Task: estimate the r2SCAN result for ScMgZrIr [F-43m, No. 216].
Answer: unscreened plasma frequency 0.94 eV, Fermi velocity v_F (rms) 2.17 ×10⁵ m/s and product of electrical resistivity ρ and carrier mean free path λ 131 ×10⁻¹⁶ Ω m²

Q: What does r2SCAN give for NbVGe4 [C2/m, No. 12]?
A: The unscreened plasma frequency is 4.89 eV, the Fermi velocity v_F (rms) is 6.44 ×10⁵ m/s, the product of electrical resistivity ρ and carrier mean free path λ is 13.9 ×10⁻¹⁶ Ω m², the smallest principal plasma frequency is 3.95 eV, the maximum plasma frequency is 5.31 eV and the resistivity–mean free path product along the best axis is 12.0 ×10⁻¹⁶ Ω m².

Q: What does r2SCAN give for Pd6Pt5In [Cmmm, No. 65]?
A: The unscreened plasma frequency is 4.84 eV, the Fermi velocity v_F (rms) is 3.45 ×10⁵ m/s, the product of electrical resistivity ρ and carrier mean free path λ is 8.82 ×10⁻¹⁶ Ω m², the smallest principal plasma frequency is 4.38 eV, the maximum plasma frequency is 5.29 eV and the resistivity–mean free path product along the best axis is 7.71 ×10⁻¹⁶ Ω m².

Q: What does r2SCAN give for CoRh2Ge4 [C2/m, No. 12]?
A: The unscreened plasma frequency is 3.35 eV, the Fermi velocity v_F (rms) is 4.43 ×10⁵ m/s, the product of electrical resistivity ρ and carrier mean free path λ is 20.3 ×10⁻¹⁶ Ω m², the smallest principal plasma frequency is 2.06 eV, the maximum plasma frequency is 4.70 eV and the resistivity–mean free path product along the best axis is 10.9 ×10⁻¹⁶ Ω m².

Q: What does r2SCAN give for Ba4AlGe3 [Pmm2, No. 25]?
A: The unscreened plasma frequency is 1.69 eV, the Fermi velocity v_F (rms) is 3.72 ×10⁵ m/s, the product of electrical resistivity ρ and carrier mean free path λ is 74.2 ×10⁻¹⁶ Ω m², the smallest principal plasma frequency is 0.43 eV, the maximum plasma frequency is 2.31 eV and the resistivity–mean free path product along the best axis is 44.6 ×10⁻¹⁶ Ω m².

Task: estimate the r2SCAN result for SrFe2Ge2 [C2/m, No. 12].
Answer: unscreened plasma frequency 2.12 eV, Fermi velocity v_F (rms) 2.92 ×10⁵ m/s, product of electrical resistivity ρ and carrier mean free path λ 33.2 ×10⁻¹⁶ Ω m², smallest principal plasma frequency 1.52 eV, maximum plasma frequency 2.49 eV and resistivity–mean free path product along the best axis 26.0 ×10⁻¹⁶ Ω m²

Task: estimate the r²SCAN+U result for RaCe2Mn2O7 [I4/mmm].
Answer: unscreened plasma frequency 1.55 eV, Fermi velocity v_F (rms) 2.38 ×10⁵ m/s, product of electrical resistivity ρ and carrier mean free path λ 61.8 ×10⁻¹⁶ Ω m², smallest principal plasma frequency 0.60 eV, maximum plasma frequency 1.85 eV and resistivity–mean free path product along the best axis 47.2 ×10⁻¹⁶ Ω m²

Task: estimate the r2SCAN result for Hf2CuAu [P4mm, No. 99].
Answer: unscreened plasma frequency 4.46 eV, Fermi velocity v_F (rms) 5.04 ×10⁵ m/s, product of electrical resistivity ρ and carrier mean free path λ 13.2 ×10⁻¹⁶ Ω m², smallest principal plasma frequency 3.71 eV, maximum plasma frequency 4.79 eV and resistivity–mean free path product along the best axis 11.4 ×10⁻¹⁶ Ω m²

Q: What does r2SCAN give for Y2Cu3Al [Fmmm, No. 69]?
A: The unscreened plasma frequency is 4.45 eV, the Fermi velocity v_F (rms) is 4.60 ×10⁵ m/s, the product of electrical resistivity ρ and carrier mean free path λ is 12.3 ×10⁻¹⁶ Ω m², the smallest principal plasma frequency is 4.25 eV, the maximum plasma frequency is 4.70 eV and the resistivity–mean free path product along the best axis is 11.3 ×10⁻¹⁶ Ω m².

Q: What does r²SCAN+rVV10 give for Ba6PtN [P-31m, No. 162]?
A: The unscreened plasma frequency is 1.63 eV, the Fermi velocity v_F (rms) is 3.11 ×10⁵ m/s, the product of electrical resistivity ρ and carrier mean free path λ is 61.7 ×10⁻¹⁶ Ω m², the smallest principal plasma frequency is 1.36 eV, the maximum plasma frequency is 2.08 eV and the resistivity–mean free path product along the best axis is 41.2 ×10⁻¹⁶ Ω m².

Q: What does r2SCAN give for Fe2Ni8In [C2/m]?
A: The unscreened plasma frequency is 5.13 eV, the Fermi velocity v_F (rms) is 4.22 ×10⁵ m/s, the product of electrical resistivity ρ and carrier mean free path λ is 11.3 ×10⁻¹⁶ Ω m², the smallest principal plasma frequency is 4.92 eV, the maximum plasma frequency is 5.43 eV and the resistivity–mean free path product along the best axis is 9.62 ×10⁻¹⁶ Ω m².

Q: What does r2SCAN give for Cu6ZnIn [P-6m2, No. 187]?
A: The unscreened plasma frequency is 7.90 eV, the Fermi velocity v_F (rms) is 10.4 ×10⁵ m/s, the product of electrical resistivity ρ and carrier mean free path λ is 8.71 ×10⁻¹⁶ Ω m², the smallest principal plasma frequency is 7.38 eV, the maximum plasma frequency is 8.85 eV and the resistivity–mean free path product along the best axis is 6.96 ×10⁻¹⁶ Ω m².

Task: estimate the r2SCAN result for NiIr2Ga3 [P-3m1, No. 164].
Answer: unscreened plasma frequency 4.47 eV, Fermi velocity v_F (rms) 6.44 ×10⁵ m/s, product of electrical resistivity ρ and carrier mean free path λ 17.1 ×10⁻¹⁶ Ω m², smallest principal plasma frequency 3.34 eV, maximum plasma frequency 4.93 eV and resistivity–mean free path product along the best axis 13.5 ×10⁻¹⁶ Ω m²

Q: What does r2SCAN give for Ti8Se3 [C2/m, No. 12]?
A: The unscreened plasma frequency is 0.88 eV, the Fermi velocity v_F (rms) is 0.87 ×10⁵ m/s, the product of electrical resistivity ρ and carrier mean free path λ is 61.1 ×10⁻¹⁶ Ω m², the smallest principal plasma frequency is 0.65 eV, the maximum plasma frequency is 1.13 eV and the resistivity–mean free path product along the best axis is 39.7 ×10⁻¹⁶ Ω m².

Task: estimate the r2SCAN result for TaNb5Mo6 [Immm, No. 71].
Answer: unscreened plasma frequency 7.74 eV, Fermi velocity v_F (rms) 8.28 ×10⁵ m/s, product of electrical resistivity ρ and carrier mean free path λ 7.12 ×10⁻¹⁶ Ω m², smallest principal plasma frequency 7.27 eV, maximum plasma frequency 8.17 eV and resistivity–mean free path product along the best axis 6.42 ×10⁻¹⁶ Ω m²

Q: What does r2SCAN give for YBi2F11 [Ibam]?
A: The unscreened plasma frequency is 0.76 eV, the Fermi velocity v_F (rms) is 2.52 ×10⁵ m/s, the product of electrical resistivity ρ and carrier mean free path λ is 221 ×10⁻¹⁶ Ω m², the smallest principal plasma frequency is 0.19 eV, the maximum plasma frequency is 1.22 eV and the resistivity–mean free path product along the best axis is 91.5 ×10⁻¹⁶ Ω m².

Task: estimate the r2SCAN result for Sr3Cu8Zn3 [Immm].
Answer: unscreened plasma frequency 4.29 eV, Fermi velocity v_F (rms) 5.66 ×10⁵ m/s, product of electrical resistivity ρ and carrier mean free path λ 16.5 ×10⁻¹⁶ Ω m², smallest principal plasma frequency 2.45 eV, maximum plasma frequency 5.53 eV and resistivity–mean free path product along the best axis 10.7 ×10⁻¹⁶ Ω m²

Task: estimate the r2SCAN result for Hf4ZnPN2 [P-6m2, No. 187].
Answer: unscreened plasma frequency 3.35 eV, Fermi velocity v_F (rms) 5.47 ×10⁵ m/s, product of electrical resistivity ρ and carrier mean free path λ 24.2 ×10⁻¹⁶ Ω m², smallest principal plasma frequency 2.74 eV, maximum plasma frequency 3.62 eV and resistivity–mean free path product along the best axis 21.1 ×10⁻¹⁶ Ω m²

Q: What does r2SCAN give for La5Pb3As [P6_3/mcm, No. 193]?
A: The unscreened plasma frequency is 0.55 eV, the Fermi velocity v_F (rms) is 1.92 ×10⁵ m/s, the product of electrical resistivity ρ and carrier mean free path λ is 332 ×10⁻¹⁶ Ω m², the smallest principal plasma frequency is 0.49 eV, the maximum plasma frequency is 0.66 eV and the resistivity–mean free path product along the best axis is 250 ×10⁻¹⁶ Ω m².

Q: What does r2SCAN give for MgNi2Si2 [I4/mmm, No. 139]?
A: The unscreened plasma frequency is 5.42 eV, the Fermi velocity v_F (rms) is 5.76 ×10⁵ m/s, the product of electrical resistivity ρ and carrier mean free path λ is 10.0 ×10⁻¹⁶ Ω m², the smallest principal plasma frequency is 5.37 eV, the maximum plasma frequency is 5.53 eV and the resistivity–mean free path product along the best axis is 9.72 ×10⁻¹⁶ Ω m².

Q: What does r2SCAN give for MgRh6Al5 [Immm, No. 71]?
A: The unscreened plasma frequency is 4.34 eV, the Fermi velocity v_F (rms) is 8.52 ×10⁵ m/s, the product of electrical resistivity ρ and carrier mean free path λ is 24.7 ×10⁻¹⁶ Ω m², the smallest principal plasma frequency is 4.11 eV, the maximum plasma frequency is 4.64 eV and the resistivity–mean free path product along the best axis is 22.5 ×10⁻¹⁶ Ω m².

Q: What does r2SCAN give for Sc3PtZn [Cmcm, No. 63]?
A: The unscreened plasma frequency is 2.81 eV, the Fermi velocity v_F (rms) is 3.02 ×10⁵ m/s, the product of electrical resistivity ρ and carrier mean free path λ is 20.5 ×10⁻¹⁶ Ω m², the smallest principal plasma frequency is 1.67 eV, the maximum plasma frequency is 3.32 eV and the resistivity–mean free path product along the best axis is 15.1 ×10⁻¹⁶ Ω m².

Q: What does r2SCAN give for Ca4Ni3Ga [Pmm2]?
A: The unscreened plasma frequency is 3.14 eV, the Fermi velocity v_F (rms) is 3.82 ×10⁵ m/s, the product of electrical resistivity ρ and carrier mean free path λ is 21.2 ×10⁻¹⁶ Ω m², the smallest principal plasma frequency is 1.38 eV, the maximum plasma frequency is 4.08 eV and the resistivity–mean free path product along the best axis is 12.0 ×10⁻¹⁶ Ω m².

Task: estimate the r2SCAN result for Mg3Rh2AgIn3 [P-62m, No. 189].
Answer: unscreened plasma frequency 4.46 eV, Fermi velocity v_F (rms) 5.97 ×10⁵ m/s, product of electrical resistivity ρ and carrier mean free path λ 16.2 ×10⁻¹⁶ Ω m², smallest principal plasma frequency 3.86 eV, maximum plasma frequency 4.73 eV and resistivity–mean free path product along the best axis 15.8 ×10⁻¹⁶ Ω m²